Computed values

HgSe₃Zn₂ [Cc, No. 9]
functional: HSE06 + spin-orbit coupling
number density of carriers of each sign without doping at 900 K: 5.3e+15 cm⁻³

PRhSb [P2₁/c, No. 14]
functional: r2SCAN + spin-orbit coupling
remark: The undoped crystal's own electrons and holes change the coefficient by 10 μV/K or more up to 10¹⁸ per cm³ at 600 K and up to 10¹⁹ at 900 K, and the second set's often at heavier doping and lower temperature too. Those values hang on the gap, and on giving electrons and holes the same relaxation time. r2SCAN usually makes a gap too narrow. HSE06 gives these bands a gap of 0.71 eV
number density of carriers of each sign without doping at 300 K: 1.6e+15 cm⁻³
number density of carriers of each sign without doping at 600 K: 8.8e+17 cm⁻³
number density of carriers of each sign without doping at 900 K: 1.1e+19 cm⁻³

thorium(IV) phosphide (Th₃P₄) [I4̄3d, No. 220]
functional: r2SCAN + spin-orbit coupling
remark: The undoped crystal's own electrons and holes change the coefficient by 10 μV/K or more up to 10¹⁹ per cm³ at 600 K and up to 10²⁰ at 900 K, and the second set's often at heavier doping and lower temperature too. Those values, of which some even have their sign reversed, hang on the gap, and on giving electrons and holes the same relaxation time. r2SCAN usually makes a gap too narrow. HSE06 gives these bands a gap of 0.55 eV
number density of carriers of each sign without doping at 300 K: 7.6e+15 cm⁻³
number density of carriers of each sign without doping at 600 K: 1.6e+18 cm⁻³
number density of carriers of each sign without doping at 900 K: 1.3e+19 cm⁻³

AlBBe [F4̄3m, No. 216]
functional: r2SCAN + spin-orbit coupling
remark: The undoped crystal's own electrons and holes change the coefficient by 10 μV/K or more up to 10²⁰ per cm³ at 300 K, up to 10²⁰ at 600 K and up to 10²⁰ at 900 K, and the second set's often at heavier doping and lower temperature too. Those values hang on the gap, and on giving electrons and holes the same relaxation time. r2SCAN can close a real gap. HSE06 gives these bands a gap of 0.24 eV
number density of carriers of each sign without doping at 300 K: 1.8e+19 cm⁻³
number density of carriers of each sign without doping at 600 K: 4.9e+19 cm⁻³
number density of carriers of each sign without doping at 900 K: 9.1e+19 cm⁻³

As₃Ga₄P [P4̄3m, No. 215]
functional: HSE06 + spin-orbit coupling
number density of carriers of each sign without doping at 900 K: 1.1e+15 cm⁻³

As₂CuSb [I4̄2d, No. 122]
functional: r2SCAN + spin-orbit coupling
remark: The undoped crystal's own electrons and holes change the coefficient by 10 μV/K or more up to 10²⁰ per cm³ at 300 K, up to 10²⁰ at 600 K and up to 10²¹ at 900 K, and the second set's often at heavier doping and lower temperature too. Those values hang on the overlap, and on giving electrons and holes the same relaxation time. r2SCAN can close a real gap. HSE06 gives these bands no gap
number density of carriers of each sign without doping at 300 K: 1.6e+20 cm⁻³
number density of carriers of each sign without doping at 600 K: 2e+20 cm⁻³
number density of carriers of each sign without doping at 900 K: 2.7e+20 cm⁻³

Au₂CaGeSe₄ [I222, No. 23]
functional: HSE06 + spin-orbit coupling
number density of carriers of each sign without doping at 900 K: 3.4e+15 cm⁻³

Hg₃MgTe₄ [P4̄3m, No. 215]
functional: HSE06 + spin-orbit coupling
number density of carriers of each sign without doping at 300 K: 2.2e+14 cm⁻³
number density of carriers of each sign without doping at 600 K: 6.8e+16 cm⁻³
number density of carriers of each sign without doping at 900 K: 6.3e+17 cm⁻³

SrPtGe [P213]
functional: HSE06 + spin-orbit coupling
number density of carriers of each sign without doping at 300 K: 1.1e+21 cm⁻³
number density of carriers of each sign without doping at 600 K: 1.1e+21 cm⁻³
number density of carriers of each sign without doping at 900 K: 1.2e+21 cm⁻³

Ag₂CuPSe₄ [I4̄, No. 82]
functional: r2SCAN + spin-orbit coupling
remark: The undoped crystal's own electrons and holes change the coefficient by 10 μV/K or more up to 10¹⁸ per cm³ at 600 K and up to 10¹⁹ at 900 K, and the second set's often at heavier doping and lower temperature too. Those values, of which some even have their sign reversed, hang on the gap, and on giving electrons and holes the same relaxation time. r2SCAN usually makes a gap too narrow. HSE06 gives these bands a gap of 1.22 eV
number density of carriers of each sign without doping at 600 K: 1.1e+17 cm⁻³
number density of carriers of each sign without doping at 900 K: 1.7e+18 cm⁻³

Ag₂CdS₂Se₂Sn [Fmm2, No. 42]
functional: HSE06 + spin-orbit coupling
number density of carriers of each sign without doping at 600 K: 2.6e+15 cm⁻³
number density of carriers of each sign without doping at 900 K: 1.1e+17 cm⁻³

AgGeInTe₄ [I4̄, No. 82]
functional: HSE06 + spin-orbit coupling
number density of carriers of each sign without doping at 600 K: 9.1e+14 cm⁻³
number density of carriers of each sign without doping at 900 K: 7.9e+16 cm⁻³

TbIrSi3 [I4mm]
functional: DFT-HSE06
number density of carriers of each sign without doping at 300 K: 3.5e+21 cm⁻³
number density of carriers of each sign without doping at 600 K: 3.5e+21 cm⁻³
number density of carriers of each sign without doping at 900 K: 3.5e+21 cm⁻³

Bi₂Ca₄Te [I4̄2d, No. 122]
functional: r2SCAN + spin-orbit coupling
remark: The undoped crystal's own electrons and holes change the coefficient by 10 μV/K or more up to 10¹⁸ per cm³ at 900 K, and the second set's often at heavier doping and lower temperature too. Those values hang on the gap, and on giving electrons and holes the same relaxation time. r2SCAN usually makes a gap too narrow. HSE06 gives these bands a gap of 1.19 eV
number density of carriers of each sign without doping at 600 K: 7.3e+15 cm⁻³
number density of carriers of each sign without doping at 900 K: 3.9e+17 cm⁻³

gallium telluride (GaTe) [R3m, No. 160]
functional: HSE06 + spin-orbit coupling
number density of carriers of each sign without doping at 600 K: 5.3e+15 cm⁻³
number density of carriers of each sign without doping at 900 K: 1.7e+17 cm⁻³

InS₄Sb [P2/m, No. 10]
functional: r2SCAN + spin-orbit coupling
remark: The undoped crystal's own electrons and holes change the coefficient by 10 μV/K or more up to 10¹⁸ per cm³ at 600 K and up to 10¹⁹ at 900 K, and the second set's often at heavier doping and lower temperature too. Those values, of which some even have their sign reversed, hang on the gap, and on giving electrons and holes the same relaxation time. r2SCAN usually makes a gap too narrow. HSE06 gives these bands a gap of 1.13 eV
number density of carriers of each sign without doping at 300 K: 4e+14 cm⁻³
number density of carriers of each sign without doping at 600 K: 3.5e+17 cm⁻³
number density of carriers of each sign without doping at 900 K: 5e+18 cm⁻³

Sc2TeSe2 [Immm]
functional: HSE06 + spin-orbit coupling
number density of carriers of each sign without doping at 600 K: 4.5e+14 cm⁻³
number density of carriers of each sign without doping at 900 K: 4.3e+16 cm⁻³

SrYAgSe2S [Cmcm]
functional: r2SCAN + spin-orbit coupling
number density of carriers of each sign without doping at 900 K: 1.2e+15 cm⁻³

CuScSi [Pnma, No. 62]
functional: HSE06 + spin-orbit coupling
number density of carriers of each sign without doping at 300 K: 8.2e+20 cm⁻³
number density of carriers of each sign without doping at 600 K: 9.1e+20 cm⁻³
number density of carriers of each sign without doping at 900 K: 1e+21 cm⁻³

SSb₂Se₂ [R3m, No. 160]
functional: HSE06 + spin-orbit coupling
number density of carriers of each sign without doping at 300 K: 1.4e+14 cm⁻³
number density of carriers of each sign without doping at 600 K: 1.1e+17 cm⁻³
number density of carriers of each sign without doping at 900 K: 1.6e+18 cm⁻³

BaYAgTe3 [Cmcm]
functional: r2SCAN + spin-orbit coupling
remark: The undoped crystal's own electrons and holes change the coefficient by 10 μV/K or more up to 10¹⁸ per cm³ at 900 K, and the second set's often at heavier doping and lower temperature too. Those values hang on the gap, and on giving electrons and holes the same relaxation time. r2SCAN usually makes a gap too narrow. HSE06 gives these bands a gap of 1.09 eV
number density of carriers of each sign without doping at 600 K: 1.1e+16 cm⁻³
number density of carriers of each sign without doping at 900 K: 3.2e+17 cm⁻³

Sr3In2P4 [Pnnm]
functional: HSE06 + spin-orbit coupling
number density of carriers of each sign without doping at 900 K: 1.1e+16 cm⁻³

Ag₂Se₃Si [Cmc2₁, No. 36]
functional: HSE06 + spin-orbit coupling
number density of carriers of each sign without doping at 900 K: 3.2e+15 cm⁻³

Ca3SiO [Pnma]
functional: r2SCAN + spin-orbit coupling
remark: The undoped crystal's own electrons and holes change the coefficient by 10 μV/K or more up to 10¹⁸ per cm³ at 600 K and up to 10¹⁹ at 900 K, and the second set's often at heavier doping and lower temperature too. Those values hang on the gap, and on giving electrons and holes the same relaxation time. r2SCAN usually makes a gap too narrow. HSE06 gives these bands a gap of 0.62 eV
number density of carriers of each sign without doping at 300 K: 8.7e+15 cm⁻³
number density of carriers of each sign without doping at 600 K: 7.8e+17 cm⁻³
number density of carriers of each sign without doping at 900 K: 5.1e+18 cm⁻³

Ag₆O₈SeSi [I4₁/amd, No. 141]
functional: HSE06 + spin-orbit coupling
number density of carriers of each sign without doping at 600 K: 2.4e+16 cm⁻³
number density of carriers of each sign without doping at 900 K: 6.5e+17 cm⁻³

Cd4ZnO5 [R3m]
functional: HSE06 + spin-orbit coupling
number density of carriers of each sign without doping at 600 K: 1.4e+15 cm⁻³
number density of carriers of each sign without doping at 900 K: 8.8e+16 cm⁻³

Cu₂HfS₃ [P2₁/m, No. 11]
functional: HSE06 + spin-orbit coupling
number density of carriers of each sign without doping at 900 K: 3.4e+16 cm⁻³

hexagonal perovskite barium nickelate
functional: r2SCAN+U + spin-orbit coupling
number density of carriers of each sign without doping at 900 K: 1.1e+16 cm⁻³

Ti2FeNiSb2 [R3m]
functional: HSE06 + spin-orbit coupling
number density of carriers of each sign without doping at 900 K: 1e+17 cm⁻³

S₆SnTa₃ [P6₃/mcm, No. 193]
functional: HSE06 + spin-orbit coupling
number density of carriers of each sign without doping at 300 K: 2.9e+21 cm⁻³
number density of carriers of each sign without doping at 600 K: 2.9e+21 cm⁻³
number density of carriers of each sign without doping at 900 K: 2.9e+21 cm⁻³

Ga₂SrTe₄ [I422, No. 97]
functional: r2SCAN + spin-orbit coupling
remark: The undoped crystal's own electrons and holes change the coefficient by 10 μV/K or more up to 10¹⁸ per cm³ at 600 K and up to 10¹⁹ at 900 K, and the second set's often at heavier doping and lower temperature too. Those values, of which some even have their sign reversed, hang on the gap, and on giving electrons and holes the same relaxation time. r2SCAN usually makes a gap too narrow. HSE06 gives these bands a gap of 0.71 eV
number density of carriers of each sign without doping at 300 K: 3e+15 cm⁻³
number density of carriers of each sign without doping at 600 K: 4.5e+17 cm⁻³
number density of carriers of each sign without doping at 900 K: 3.3e+18 cm⁻³

LaPdSb [P63/mmc]
functional: HSE06 + spin-orbit coupling
number density of carriers of each sign without doping at 300 K: 1.7e+20 cm⁻³
number density of carriers of each sign without doping at 600 K: 2.3e+20 cm⁻³
number density of carriers of each sign without doping at 900 K: 3e+20 cm⁻³